## InTiNb2O6 [P63/mcm]
r2SCAN results
r.m.s. velocity on the Fermi surface: 2.85 10⁵ m/s

## gallium germanide GaGe [Cmcm, No. 63]
r2SCAN results
r.m.s. velocity on the Fermi surface: 11.72 10⁵ m/s
intraband plasma frequency for a-axis polarisation: 6.04 eV
unscreened plasma frequency along b: 7.60 eV
Drude plasma frequency for E ∥ c: 8.43 eV

## intermetallic AgCd3 [P-6m2, No. 187]
r2SCAN results
r.m.s. velocity on the Fermi surface: 13.71 10⁵ m/s
intraband plasma frequency for a-axis polarisation: 7.77 eV
unscreened plasma frequency along b: 7.77 eV
Drude plasma frequency for E ∥ c: 7.72 eV

## Hf5CN4 [I4/m, No. 87]
r2SCAN results
r.m.s. velocity on the Fermi surface: 9.35 10⁵ m/s
intraband plasma frequency for a-axis polarisation: 7.12 eV
unscreened plasma frequency along b: 7.12 eV
Drude plasma frequency for E ∥ c: 7.96 eV

## lithium silver antimonide LiAg2Sb [P6_3/mmc, No. 194]
r2SCAN results
r.m.s. velocity on the Fermi surface: 4.78 10⁵ m/s
intraband plasma frequency for a-axis polarisation: 1.90 eV
unscreened plasma frequency along b: 1.90 eV
Drude plasma frequency for E ∥ c: 3.22 eV